First-principles data

r2SCAN predicts that CaAl₂SiO₆ in Cc, #9 (T = 300 K) has a median heat-carrier MFP of 40 nm, a v_median of heat-carrying phonons of 4.7 km/s and a median phonon scattering time for heat-carrying modes of 7.7 ps.
rVV10 predicts that Nb₃Se₂ in I4/mmm, #139 has a C33 of 63.14 GPa, a C44 of 11.52 GPa and a Poisson's ratio (Hill) of 0.272.